First-principles data

Within DFT (PBEsol), InB4Sb5 (R3m) is found to have a volume of the unit cell (hexagonal axes) of 624.3 Å³ and a number of formula units Z of 3.
Within DFT (r2SCAN), platinum (Fm-3m, cubic) is found to have a cell volume (4 atoms) of 61.34 Å³.
HfSiS4 (I4_1/amd, tetragonal) was studied in DFT (r2SCAN), where its unit cell volume (24 atoms) equals 500.9 Å³ and its volume per atom equals 20.87 Å³.
Within DFT (r2SCAN), Y4ZnAl (P4/mmm, tetragonal) is found to have a conventional cell volume (Z = 1) of 161.3 Å³.
Within DFT (r2SCAN), Zr3SnO (Cmcm, orthorhombic) is found to have a cell volume V (Z = 4) of 364.4 Å³.
Within DFT (r2SCAN), Pd5Au6Sn (Immm, orthorhombic) is found to have a unit-cell volume (24 atoms) of 399.8 Å³.
orthorhombic nickel germanide was studied in DFT (r2SCAN), where its unit-cell volume equals 106.3 Å³, its number of atoms in the cell equals 8 and its volume per atom equals 13.29 Å³.
Within DFT (r2SCAN), HoNiGe (Pnma, orthorhombic) is found to have a cell volume V (Z = 4) of 207.1 Å³ and a volume per atom of 17.26 Å³.
Ti2CuAl (Pmmm) was studied in DFT (r2SCAN), where its cell volume V (Z = 1) equals 60.11 Å³.
Within HSEsol, Ta2Al (I4/mmm, tetragonal) is found to have a cell volume of 102.3 Å³ and a number of formula units Z of 2.
Within r2SCAN+SOC, LiRu2B2 (P4/mbm) is found to have a unit cell volume (Z = 2) of 95.67 Å³.
Be16Si16BiAs31 (C2, monoclinic) was studied in HSEsol, where its cell volume V (Z = 2) equals 2397 Å³.
Within DFT (r2SCAN), Ba2CaLu2O6 (I4/mmm, tetragonal) is found to have a unit cell volume of 365.2 Å³ and a number of formula units Z of 2.
Within DFT (r2SCAN), MgCdZn2O4 (Amm2) is found to have a unit cell volume of 214.6 Å³ and a number of atoms in the cell of 16.
Within PET-OMAD-S (machine-learned potential), HfZrAl (P6_3/mmc, hexagonal) is found to have a unit cell volume (Z = 2) of 118.1 Å³.
Within vdW-DF-cx, layered perovskite lanthanum dititanate (P2_1, monoclinic) is found to have a cell volume V (44 atoms) of 550.9 Å³.
Hg2Cd2S3Se (P3m1) was studied in DFT (PBEsol), where its unit cell volume equals 208.1 Å³ and its number of formula units Z equals 1.
W5Re2C7 (C2) was studied in DFT (r2SCAN), where its unit cell volume equals 287.3 Å³, its number of atoms in the cell equals 28 and its volume per atom equals 10.26 Å³.
TiTa4Mo (C2/m, monoclinic) was studied in EAM (force field), where its unit cell volume (12 atoms) equals 210.3 Å³.
CdPSeS2 (C2/m) was studied in PBEsol+D3(BJ), where its cell volume V equals 427.7 Å³ and its number of formula units Z equals 4.
Ba16CaPt7O24 (Amm2, orthorhombic) was studied in hybrid DFT (HSE06), where its unit cell volume equals 1697 Å³ and its number of atoms in the cell equals 96.
Bi4RhGe5O18 (P1, triclinic) was studied in DFT (r2SCAN), where its unit cell volume (28 atoms) equals 411.6 Å³ and its volume per atom equals 14.70 Å³.
3C-SiC (F-43m) was studied in DFT (PBEsol), where its volume of the unit cell equals 82.83 Å³ and its number of formula units Z equals 4.
MoIn26P27 (F-43m) was studied in r2SCAN+rVV10, where its unit cell volume (Z = 4) equals 5467 Å³.
HfTaSi (P4/mbm) was studied in MACE-MPA-0 (machine-learned potential), where its conventional cell volume (12 atoms) equals 208.1 Å³.
LaGaBi2 (P6/mmm, hexagonal) was studied in DFT (PBEsol), where its unit cell volume (Z = 6) equals 686.2 Å³.
Within DFT (PBEsol), ZrNb3C4 (R-3m) is found to have a unit cell volume (hexagonal axes, 24 atoms) of 273.5 Å³ and a volume per atom of 11.40 Å³.
Within MACE-MPA-0 (machine-learned potential), HfZrCN (P3m1, trigonal) is found to have a unit cell volume of 49.78 Å³ and a number of formula units Z of 1.
Within DFT (PBEsol), Mg2Sn3S4Se (Imm2, orthorhombic) is found to have a cell volume of 440.4 Å³ and a number of atoms in the cell of 20.
Within DFT (PBE), yttrium orthoaluminate (R-3c, rhombohedral) is found to have a volume of the conventional unit cell (hexagonal axes, 30 atoms) of 310.2 Å³.
In2Ga2AsP3 (Fmm2) was studied in DFT (PBEsol), where its unit cell volume equals 744.6 Å³ and its number of atoms in the cell equals 32.
α-Mg3Bi2 (P-3m1) was studied in LAK, where its unit-cell volume (5 atoms) equals 146.5 Å³.